| Compound | Symmetry | Theory | Remark | Result |
|---|---|---|---|---|
| Ti3Mo5 | C2/m | PET-MAD-S 1.6 (machine-learned potential) | - | unit cell volume (16 atoms) 253.7 Å³ |
| BaAl4Se7 | No. 7 | rev-vdW-DF2 | - | unit cell volume (24 atoms) 631.4 Å³; volume per atom 26.31 Å³ |
| BeZn2TeSe2 | Cm | hybrid DFT (HSE06) | - | unit cell volume (Z = 4) 549.6 Å³ |
| Zr5Au3B | No. 193 | DFT (r2SCAN) | - | unit cell volume (18 atoms) 339.3 Å³ |
| CeS2Cl2 | No. 12 | r2SCAN+rVV10 | - | unit cell volume 537.4 Å³; number of formula units Z 4; volume per atom 26.87 Å³ |
| Rb2LiAgThO4 | No. 8 | MACE-MPA-0 (machine-learned potential) | - | unit cell volume (Z = 2) 334.5 Å³ |
| PN2F5 | No. 1 | r2SCAN+D3(BJ) | doubtful | unit cell volume 126.9 Å³; number of atoms in the cell 8 |
| Y2AgAu3In2 | P-4m2 | DFT (r2SCAN) | - | unit cell volume 167.8 Å³; number of formula units Z 1 |
| MnP-type PtSi | - | r2SCANh | - | unit cell volume 119.6 Å³; number of formula units Z 4 |
| Cu4SnPbSe6 | No. 8 | DFT (PBEsol) | - | unit cell volume (Z = 2) 558.1 Å³ |
| BaSr5As3 | P-1 | DFT (r2SCAN) | - | unit cell volume (Z = 8) 2498 Å³; volume per atom 34.70 Å³ |
| γ-InSe | R3m | r2SCAN+rVV10 | - | unit cell volume (hexagonal axes, Z = 6) 353.2 Å³; volume per atom 29.44 Å³ |